| formula | space group | system | theory | result | experiment |
|---|---|---|---|---|---|
| VFeSe2 | No. 115 | - | r2SCAN+rVV10 | vibrational free energy at 50 K 33 meV atom⁻¹; vibrational free energy at 100 K 30 meV atom⁻¹; vibrational free energy at 200 K 11 meV atom⁻¹; vibrational free energy at 298 K -18 meV atom⁻¹; vibrational free energy at 600 K -148 meV atom⁻¹; vibrational free energy at 1000 K -381 meV atom⁻¹ | - |
| AlPdTiLi | No. 216 | - | DFT-PBEsol | frequency of the lowest Γ-point optical mode (negative values denote imaginary frequencies) 212.5 1/cm; optical birefringence (extraordinary minus ordinary) 0.000 | - |
| ThNaCsCl6 | No. 163 | - | r2SCAN+rVV10 | highest zero-field quadrupole resonance frequency of the Cl nuclei 2.56 MHz | - |
| TiGaAcSrO6 | No. 131 | - | PBE0 | cell volume per atom 12.0 Å^3/atom | - |
| BiY6Sb5 | No. 12 | - | r2SCAN+rVV10 | unscreened plasma frequency 2.19 eV; Fermi velocity vF (rms) 6.98 ×10⁵ m/s; ρ0λ product 72.7 ×10⁻¹⁶ Ω m²; minimum plasma energy ħω_p 2.18 eV; largest intraband plasma frequency 2.21 eV; ρλ along the most favorable axis 71.4 ×10⁻¹⁶ Ω m² | - |
| VAg3S4 | No. 215 | - | r2SCAN+rVV10 and r2SCAN | position of the strongest Raman peak 301 1/cm; percent area of the most intense Raman band 43; Raman efficiency dS/dΩ of the most intense line 2500 ×10⁻⁹ per cm per sr; combined scattering efficiency of all Raman-active modes 5800 ×10⁻⁹ per cm per sr; average electronic dielectric constant 5.48 | - |
| ordered GaSb0.75As0.25 | No. 121 | at 300 K | r2SCAN+rVV10 | lattice heat conductivity 22 W m⁻¹ K⁻¹; isotopically pure lattice thermal conductivity 22 W m⁻¹ K⁻¹; lattice thermal conductivity of a polycrystal with 100 nm grains 8.1 W m⁻¹ K⁻¹; lattice thermal diffusivity αL 15 mm²/s; isochoric volumetric heat capacity 1.46 MJ/(m³ K); heat-capacity-weighted anharmonic linewidth-to-frequency ratio in percent 0.54 | GaSb0.75As0.25 (alloy, F-43m): thermal conductivity = 0.058 W/(cm K) (ceramic, 300 K, total, hot pressed) |
| KSbO3-type BiKO3 | - | - | DFT (r2SCAN) | E_hull 6 meV atom⁻¹; E_coh 3.61 eV per atom; ρ 5.83 g/cc; formation energy per atom including spin-orbit coupling -1.191 eV per atom | - |
| SnLa3O6 | No. 36 | electrons | HSE06+SOC | thermoelectric power at 600 K and a carrier density of 1e+18 cm⁻³ 1 uV/K; thermoelectric power at 600 K and a carrier density of 1e+19 cm⁻³ 0 uV/K; thermoelectric power at 600 K and a carrier density of 1e+20 cm⁻³ -4 uV/K; thermoelectric power at 600 K and a carrier density of 1e+21 cm⁻³ 5 uV/K | - |
| AlYO3 perovskite | - | - | G₀W₀@r2SCAN | calculated difference between the direct and fundamental G0W0 band gaps without excitonic effects 0.00 eV | - |
| Ag2PdAuCl6 | P1 | - | hybrid DFT (HSE06) | calculated Eg 1.40 eV | - |
| Al2GaP2As | No. 156 | at 1 GPa | DFT (r2SCAN) | cell volume per atom 20.9 Å^3/atom | - |